Computed values

HSE06 + SOC run on alpha-MgCl2 (R-3m), electrons finished: Seebeck coefficient at 300 K (doping 1e+18 per cm³) = -367 μV/K, Seebeck coefficient at 300 K (doping 1e+19 per cm³) = -180 μV/K, Seebeck coefficient at 300 K (doping 1e+20 per cm³) = -52 μV/K
r²SCAN + SOC run on C20H26O16Zn2 (P-1), hole-type charge carriers (remark: The holes are so heavy that they may hop rather than move in bands, which the calculation assumes) finished: Seebeck coefficient at 300 K (doping 1e+18 per cm³) = 703 μV/K, Seebeck coefficient at 300 K (doping 1e+19 per cm³) = 504 μV/K, Seebeck coefficient at 300 K (doping 1e+20 per cm³) = 305 μV/K, Seebeck coefficient at 300 K (doping 1e+21 per cm³) = 97 μV/K
DFT-HSE06 run on SmF3 (Pnma), hole-type charge carriers (remark: The holes are so heavy that they may hop rather than move in bands, which the calculation assumes) finished: Seebeck coefficient at 300 K (doping 1e+18 per cm³) = 831 μV/K, Seebeck coefficient at 300 K (doping 1e+19 per cm³) = 632 μV/K, Seebeck coefficient at 300 K (doping 1e+20 per cm³) = 434 μV/K, Seebeck coefficient at 300 K (doping 1e+21 per cm³) = 240 μV/K
HSE06 + SOC run on Pb3Zr2TiO9 (Cm), hole-type charge carriers finished: Seebeck coefficient at 300 K (doping 1e+18 per cm³) = 466 μV/K, Seebeck coefficient at 300 K (doping 1e+19 per cm³) = 270 μV/K, Seebeck coefficient at 300 K (doping 1e+20 per cm³) = 112 μV/K, Seebeck coefficient at 300 K (doping 1e+21 per cm³) = 54 μV/K
r²SCAN + SOC run on YCuZnAs2 (P3m1), holes (remark: The undoped crystal's own electrons and holes change the coefficient by 10 μV/K or more up to 10¹⁸ per cm³ at 300 K, up to 10¹⁹ at 600 K and up to 10²⁰ at 900 K, and the second set's often at heavier doping and lower temperature too. Those values hang on the gap, and on giving electrons and holes the same relaxation time. r2SCAN usually makes a gap too narrow. HSE06 gives these bands a gap of 0.37 eV) finished: Seebeck coefficient at 300 K (doping 1e+18 per cm³) = 183 μV/K, Seebeck coefficient at 300 K (doping 1e+19 per cm³) = 152 μV/K, Seebeck coefficient at 300 K (doping 1e+20 per cm³) = 68 μV/K
HSE06 + SOC run on Ca3AsP (P21/c), electrons finished: Seebeck coefficient at 300 K (doping 1e+21 per cm³) = -57 μV/K
r²SCAN + SOC run on CuInSeS (I212121), CB electrons (remark: The undoped crystal's own electrons and holes change the coefficient by 10 μV/K or more up to 10¹⁸ per cm³ at 600 K and up to 10¹⁹ at 900 K, and the second set's often at heavier doping and lower temperature too. Those values hang on the gap, and on giving electrons and holes the same relaxation time. r2SCAN usually makes a gap too narrow. HSE06 gives these bands a gap of 0.97 eV) finished: Seebeck coefficient at 300 K (doping 1e+18 per cm³) = -145 μV/K, Seebeck coefficient at 300 K (doping 1e+19 per cm³) = -54 μV/K
r²SCAN + SOC run on RbCd4As3 (R-3m), hole-type charge carriers (remark: The undoped crystal's own electrons and holes change the coefficient by 10 μV/K or more up to 10¹⁹ per cm³ at 300 K, up to 10²⁰ at 600 K and up to 10²⁰ at 900 K, and the second set's often at heavier doping and lower temperature too. Those values, of which some even have their sign reversed, hang on the gap, and on giving electrons and holes the same relaxation time. r2SCAN usually makes a gap too narrow) finished: Seebeck coefficient at 300 K (doping 1e+18 per cm³) = -85 μV/K, Seebeck coefficient at 300 K (doping 1e+20 per cm³) = 88 μV/K, Seebeck coefficient at 300 K (doping 1e+21 per cm³) = 29 μV/K
r²SCAN + SOC run on ThZr2F12 (C2/m), CB electrons finished: Seebeck coefficient at 300 K (doping 1e+18 per cm³) = -629 μV/K, Seebeck coefficient at 300 K (doping 1e+19 per cm³) = -431 μV/K, Seebeck coefficient at 300 K (doping 1e+20 per cm³) = -237 μV/K, Seebeck coefficient at 300 K (doping 1e+21 per cm³) = -65 μV/K
HSE06 + SOC run on AgScSnS4 (Imma), CB electrons finished: Seebeck coefficient at 300 K (doping 1e+18 per cm³) = -306 μV/K, Seebeck coefficient at 300 K (doping 1e+19 per cm³) = -133 μV/K, Seebeck coefficient at 300 K (doping 1e+20 per cm³) = -37 μV/K
HSE06 + SOC run on Al2SnO4 (Ama2), holes finished: Seebeck coefficient at 300 K (doping 1e+18 per cm³) = 706 μV/K, Seebeck coefficient at 300 K (doping 1e+19 per cm³) = 508 μV/K, Seebeck coefficient at 300 K (doping 1e+20 per cm³) = 313 μV/K, Seebeck coefficient at 300 K (doping 1e+21 per cm³) = 139 μV/K
r²SCAN + SOC run on Zn5In2S8 (I-4m2), CB electrons finished: Seebeck coefficient at 300 K (doping 1e+18 per cm³) = -290 μV/K, Seebeck coefficient at 300 K (doping 1e+19 per cm³) = -118 μV/K, Seebeck coefficient at 300 K (doping 1e+20 per cm³) = -32 μV/K
r²SCAN + SOC run on Ba2Bi2O2S3 (C2/m), CB electrons finished: Seebeck coefficient at 300 K (doping 1e+18 per cm³) = -593 μV/K, Seebeck coefficient at 300 K (doping 1e+19 per cm³) = -396 μV/K, Seebeck coefficient at 300 K (doping 1e+20 per cm³) = -205 μV/K, Seebeck coefficient at 300 K (doping 1e+21 per cm³) = -32 μV/K
r²SCAN + SOC run on Cu2WTe4 (I-42m), electrons (remark: The undoped crystal's own electrons and holes change the coefficient by 10 μV/K or more up to 10¹⁸ per cm³ at 600 K and up to 10¹⁹ at 900 K, and the second set's often at heavier doping and lower temperature too. Those values, of which some even have their sign reversed, hang on the gap, and on giving electrons and holes the same relaxation time. r2SCAN usually makes a gap too narrow. HSE06 gives these bands a gap of 0.95 eV) finished: Seebeck coefficient at 300 K (doping 1e+18 per cm³) = -543 μV/K, Seebeck coefficient at 300 K (doping 1e+19 per cm³) = -349 μV/K, Seebeck coefficient at 300 K (doping 1e+20 per cm³) = -187 μV/K, Seebeck coefficient at 300 K (doping 1e+21 per cm³) = -104 μV/K
r²SCAN + SOC run on orthorhombic Ta2NiSe5, CB electrons (remark: The undoped crystal's own electrons and holes change the coefficient by 10 μV/K or more up to 10²⁰ per cm³ at 300 K, up to 10²¹ at 600 K and up to 10²¹ at 900 K, and the second set's often at heavier doping and lower temperature too. Those values hang on the overlap, and on giving electrons and holes the same relaxation time. r2SCAN can close a real gap) finished: Seebeck coefficient at 300 K (doping 1e+20 per cm³) = -21 μV/K, Seebeck coefficient at 300 K (doping 1e+21 per cm³) = -43 μV/K
r²SCAN + SOC run on Ag2Se (P212121), holes (remark: The undoped crystal's own electrons and holes change the coefficient by 10 μV/K or more up to 10²⁰ per cm³ at 300 K, up to 10²⁰ at 600 K and up to 10²¹ at 900 K, and the second set's often at heavier doping and lower temperature too. Those values, of which some even have their sign reversed, hang on the overlap, and on giving electrons and holes the same relaxation time. r2SCAN can close a real gap. HSE06 gives these bands no gap) finished: Seebeck coefficient at 300 K (doping 1e+18 per cm³) = -27 μV/K, Seebeck coefficient at 300 K (doping 1e+19 per cm³) = -9 μV/K, Seebeck coefficient at 300 K (doping 1e+20 per cm³) = 84 μV/K, Seebeck coefficient at 300 K (doping 1e+21 per cm³) = 66 μV/K